Calculated properties

DFT-r2SCAN gives Mg4RhIrGe2 in P-6m2 a volume per atom of 17.3 Å3/atom.
DFT-r2SCAN predicts that Y2Bi2O7 in Cm has a volume per atom of 14.4 Å3/atom.
DFT-r2SCAN predicts that Ga2CrU in P21/m has a worst-axis ρ0λ of 128 ×10⁻¹⁶ Ω m².
DFT-r2SCAN predicts that Pr3Si2S8Cl in C2/c has a mean atoms-in-molecules (AIM) basin volume for Pr of 19.8 Å³, a mean atoms-in-molecules (AIM) basin volume for Si of 5.2 Å³, a mean atoms-in-molecules (AIM) basin volume for S of 28.3 Å³ and a mean atoms-in-molecules (AIM) basin volume for Cl of 33.5 Å³.
DFT-r2SCAN gives Pt3La2 in Fdd2 a ħω_p (intraband, unscreened) of 2.23 eV, a lowest principal unscreened plasma frequency of 2.10 eV, a lowest plasmon energy of 11.77 eV, a percentage of solar radiation absorbed by an opaque slab of 44 %, a visible light transmittance of a 10 nm film of 23 % and a width of the hyperbolic region of 0.00 eV.
DFT-r2SCAN predicts that Pt6PdSr3B2 in R-3m has a density of states at the Fermi energy including spin-orbit interaction of 0.19 per eV per atom.
DFT-r2SCAN gives Mo4GdNa5O16 in I41/a a μ0M of 0.22 T.
DFT-PBEsol predicts that Cd2MgO3 in P-3m1 has a lowest ω_opt(Γ) (< 0 if imaginary) of 94.24 1/cm, a mean κ_lat (T = 300 K) of 5.561 W m⁻¹ K⁻¹, a κL (⊥ c, 300 K) of 5.775 W m⁻¹ K⁻¹, a lattice contribution to the c-axis thermal conductivity at 300 K of 5.135 W m⁻¹ K⁻¹ and a mean phonon thermal conductivity κph at 300 K, excluding phonon-isotope scattering of 5.645 W m⁻¹ K⁻¹.
DFT-r2SCAN predicts that Al8Ag4La in I4/mmm has a partial DOS of La 5d states at EF per eV and La atom of 0.63, a partial DOS of La 4f states at EF per eV and La atom of 0.15, a partial DOS of Ag 4d states at EF per eV and Ag atom of 0.065 and a partial DOS of Al 3p states at EF per eV and Al atom of 0.21.
DFT-r2SCAN gives Mo2WTa in Imm2 a density of states at the Fermi energy including spin-orbit interaction of 0.40 per eV per atom.
DFT-HSE06 predicts that SrLiO2 in P4/mmm (on the lattice of SrAgO2) has a calculated E_gap of 0.00 eV.
DFT-r2SCAN predicts that the Cu3Pt (100) surface in Pm-3m (terminated by PtCu over 2 Cu) has a vacuum work function of 5.22 eV.
dielectric-dependent PBE0 gives a P2O5/3C-SiC gate stack (remark: a learned potential made the glass; this method failed its lab check) a calculated forbidden gap width of the dielectric of 8.908 eV.
DFT-r2SCAN predicts that Nb2HfB6 in P6/mmm has an elastic shear modulus of 223 GPa, a Young's modulus (Y) of 530 GPa, a Poisson's ratio of 0.19, a mass density of 8.39 g/cm3, an inverse volume compressibility of 281 GPa and a universal anisotropy factor AU of 0.23.
r²SCAN+U gives Na3Co(NO2)6 in R-3 a highest lattice vibrational frequency of 1545 1/cm, a highest zone-center longitudinal optical phonon frequency of 1545 1/cm, an average phonon frequency of 517 1/cm, a Debye temperature from the mean phonon frequency of 992 K, a largest phonon DOS gap of 476 1/cm and a zero-point vibrational energy of 96.1 meV atom⁻¹.
DFT-r2SCAN predicts that Sn3In3Au3Pd in P3m1 has a 5p-projected electron count per In site in the occupied bands of 1.9, a normalized first moment of the occupied In 5p projected density of states about EF of -3.81 eV, a 5s-projected electron count per Sn site in the occupied bands of 1.6, a normalized first moment of the occupied Sn 5s projected density of states about EF of -7.12 eV, a 5p-projected electron count per Sn site in the occupied bands of 2.6 and a normalized first moment of the occupied Sn 5p projected density of states about EF of -3.34 eV.
r²SCAN with spin–orbit coupling predicts that CdLiBO3 in P-1 has a valence-band spin splitting Δv of 0.00 meV, a k-linear spin-splitting coefficient of the valence band of 0.00 eV Å, a CB spin splitting of 0.00 meV and a spin-splitting coefficient αCB of 0.00 eV Å.
r²SCAN+rVV10 gives Cs3AsO3S in P21/m a size of the S NMR quadrupolar coupling CQ of 29.8 MHz and a highest pure quadrupole resonance frequency of sulfur of 14.9 MHz.
DFT-r2SCAN gives Pt6NiTi in P4/mmm a Drude plasma frequency of 4.35 eV, a Fermi velocity vF (rms) of 3.32 ×10⁵ m/s, a product of resistivity and mean free path of 9.62 ×10⁻¹⁶ Ω m², a minimum plasma energy ħω_p of 3.99 eV, a largest principal plasma frequency of 4.98 eV and a ρ0λ along the best axis of 7.22 ×10⁻¹⁶ Ω m².
DFT-r2SCAN gives Co2AlGe in P4/mmm an EFG Vzz (Co) of -1.65 ×10²¹ V/m², a Co-site field-gradient asymmetry parameter of 0.00, a size of the Co NMR quadrupolar coupling CQ of 16.8 MHz, a highest pure quadrupole resonance frequency of cobalt of 3.60 MHz, an EFG Vzz (Al) of 0.96 ×10²¹ V/m² and an Al-site field-gradient asymmetry parameter of 0.00.
rVV10 gives Y replacing Sn in alpha-SnO (1 out of 16) a N(E) within ~0.4 eV of EF of 0.120 states/eV per atom.
DFT-r2SCAN gives NiMn3Nb2 in P63/mmc a formation energy of -0.09 eV per atom.
r²SCAN+rVV10 predicts that TiUCsTe5 in Pmma has a K0 of 26 GPa.
r²SCAN+rVV10 predicts that K2CsP2 in C2/m has a net magnetic moment μ of 0.10 μB per atom.